First-principles data

At the r2SCAN with HSE06 band edges level, Ag vacancy in AgHg2GaS4 (space group I-42m) (in the growth that favours it most) (remark: further charges may be stable) shows a formation energy with Fermi level at valence band top (charge +1) of 0.60 eV and a formation energy with Fermi level at valence band top (charge -1) of 1.07 eV. According to r2SCAN+rVV10 with HSE06 band edges, Mg on Bi's site in Bi(HSeO3)(SeO3) (space group Cc) (in the growth that favours it most) (remark: further charges may be stable) has a formation energy with Fermi level at valence band top (charge +1) of 2.04 eV, a formation energy with Fermi level at valence band top (charge 0) of 1.74 eV and a formation energy with Fermi level at valence band top (charge -1) of 2.88 eV. At the r2SCAN with HSE06 band edges level, Zr on Y's site in YIn3S6 (space group P21/m) (in the growth that favours it most) (remark: further charges may be stable) shows a formation energy with Fermi level at valence band top (charge +2) of -0.79 eV, a formation energy with Fermi level at valence band top (charge +1) of -1.00 eV and a formation energy with Fermi level at valence band top (charge 0) of 0.97 eV. According to r2SCAN+rVV10 with HSE06 band edges, a Zr-for-Sc substitution in ScInS3 (space group Cmc2_1, No. 36) (optimal growth conditions for forming the defect) has a formation energy with Fermi level at valence band top (charge +1) of -1.18 eV, a formation energy with Fermi level at valence band top (charge 0) of 0.78 eV and a formation energy with Fermi level at valence band top (charge -1) of 2.81 eV.